Simulation summary

Q: What does OFR2 give for ScMgNO (space group Pbcm, No. 57)?
A: The cell volume V (Z = 4) is 195.4 Å³ and the volume per atom is 12.21 Å³.

Task: estimate the PET-OMat-S (machine-learned potential) result for AgCuHfSe3 (space group Cmcm).
Answer: cell volume V (24 atoms) 508.8 Å³

Q: What does DFT-r2SCAN give for K2Ba2Pt (space group P63/mmc)?
A: The cell volume V is 559.2 Å³ and the number of atoms in the cell is 10.

Task: estimate the DFT-PBEsol result for HfZr4NbN6 (space group Cm).
Answer: cell volume V (24 atoms) 275.7 Å³

Q: What does Stillinger-Weber (force field) give for Cd$_{4}$SeTe$_{3}$ (space group R3m, No. 160)?
A: The cell volume V (hexagonal axes) is 776.2 Å³ and the number of formula units Z is 3.

Q: What does DFT-HSE06 give for Zr$_{3}$CaSr$_{2}$N$_{6}$ (space group C2/m, No. 12)?
A: The cell volume V is 337.0 Å³ and the number of atoms in the cell is 24.

Q: What does DFT-HSE06 give for Co$_{4}$Ru$_{5}$Nb$_{3}$ (space group Pmmm, No. 47)?
A: The cell volume V (Z = 1) is 157.1 Å³ and the volume per atom is 13.09 Å³.

Q: What does PET-MAD-S 1.6 (machine-learned potential) give for Sn2Ge3SiN8 (space group Pm)?
A: The cell volume V is 185.7 Å³, the number of formula units Z is 1 and the volume per atom is 13.27 Å³.

Q: What does rev-vdW-DF2 give for Nb$_{4}$Se$_{3}$Te$_{5}$ (space group P3m1, No. 156)?
A: The cell volume V is 300.9 Å³ and the number of atoms in the cell is 12.

Task: estimate the DFT-r2SCAN result for Mn$_{2}$NiCa$_{6}$LiO$_{12}$ (space group R32, No. 155).
Answer: cell volume V (hexagonal axes) 747.8 Å³, number of atoms in the cell 66 and volume per atom 11.33 Å³

Task: estimate the r²SCAN+D3(BJ)-ATM result for Al$_{2}$In$_{3}$N$_{5}$ (space group I$\bar{4}$m2, No. 119).
Answer: cell volume V 264.7 Å³, number of atoms in the cell 20 and volume per atom 13.24 Å³

Task: estimate the DFT-r2SCAN result for Ca$_{2}$SeF$_{2}$ (space group I4/mmm, No. 139).
Answer: cell volume V 174.8 Å³, number of atoms in the cell 10 and volume per atom 17.48 Å³

Task: estimate the SevenNet-0 (machine-learned potential) result for LiRbSO$_{4}$ (space group F$\bar{4}$3m, No. 216).
Answer: cell volume V 474.6 Å³ and number of formula units Z 4

Task: estimate the DFT-PBEsol result for Ta5NbN6 (space group P-62m).
Answer: cell volume V (Z = 1) 134.5 Å³

Q: What does DFT-r2SCAN give for Ta2VC2 (space group R-3m)?
A: The cell volume V (hexagonal axes) is 178.2 Å³, the number of atoms in the cell is 15 and the volume per atom is 11.88 Å³.

Task: estimate the SevenNet-0 (machine-learned potential) result for Pt6Ge2Si (space group P-62m).
Answer: cell volume V 140.5 Å³, number of atoms in the cell 9 and volume per atom 15.62 Å³

Q: What does DFT-r2SCAN give for Cs2Ba2AsSb (space group P4mm)?
A: The cell volume V (6 atoms) is 297.1 Å³.

Task: estimate the DFT-PBEsol result for Cd$_{4}$MgO$_{5}$ (space group I$\bar{4}$, No. 82).
Answer: cell volume V 303.0 Å³, number of atoms in the cell 20 and volume per atom 15.15 Å³

Task: estimate the r²SCAN+rVV10 result for WNa$_{2}$O$_{4}$ (space group C2/c, No. 15).
Answer: cell volume V (28 atoms) 364.0 Å³

Task: estimate the DFT-r2SCAN result for Sr$_{3}$SiH$_{2}$ (space group Pnma, No. 62).
Answer: cell volume V (Z = 4) 601.0 Å³

Task: estimate the DFT-HSE06 result for GaZn$_{2}$EuSi (space group I4mm, No. 107).
Answer: cell volume V (Z = 2) 193.3 Å³

Q: What does r²SCAN+U+rVV10 give for SnHfCoO$_{6}$ (space group P2$_{1}$2$_{1}$2, No. 18)?
A: The cell volume V (Z = 2) is 197.5 Å³.

Task: estimate the DFT-PBEsol result for Al$_{2}$PtRhLa (space group P4/nmm, No. 129).
Answer: cell volume V 187.4 Å³ and number of atoms in the cell 10

Task: estimate the PBE+D3(BJ) result for HfZrI4Cl4 (space group P2).
Answer: cell volume V 342.9 Å³ and number of formula units Z 1

Q: What does DFT-r2SCAN give for Pd$_{3}$NiSr$_{2}$Ge$_{4}$ (space group P$\bar{4}$m2, No. 115)?
A: The cell volume V (10 atoms) is 193.0 Å³.

Task: estimate the DFT-r2SCAN result for ZnSr$_{3}$O$_{4}$ (space group I$\bar{4}$2m, No. 121).
Answer: cell volume V (16 atoms) 265.8 Å³ and volume per atom 16.61 Å³

Task: estimate the DFT-r2SCAN result for Sn$_{4}$S$_{5}$Se$_{3}$ (space group R3m, No. 160).
Answer: cell volume V (hexagonal axes) 900.8 Å³, number of atoms in the cell 36 and volume per atom 25.02 Å³

Task: estimate the DFT-PBEsol result for InHg (space group Pm$\bar{3}$m, No. 221).
Answer: cell volume V (Z = 1) 48.88 Å³

Task: estimate the MACE-MPA-0+D3(BJ) (machine-learned potential) result for GaInSe$_{2}$ (space group Cm, No. 8) (remark: doubtful: it relaxed to a cell whose proportions differ from the given one's by over 8%).
Answer: cell volume V 615.5 Å³, number of atoms in the cell 24 and volume per atom 25.65 Å³

Task: estimate the DFT-HSE06 result for Fe3Ni3SbAs2 (space group P-62m) (remark: not the ground state).
Answer: cell volume V 129.8 Å³ and number of atoms in the cell 9

Q: What does r²SCAN+U give for BaCuO$_{4}$ (space group P$\bar{1}$, No. 2)?
A: The cell volume V (Z = 2) is 179.8 Å³.

Task: estimate the DFT-PBEsol result for NaSO$_{2}$Br (space group P2$_{1}$/m, No. 11).
Answer: cell volume V 208.5 Å³ and number of atoms in the cell 10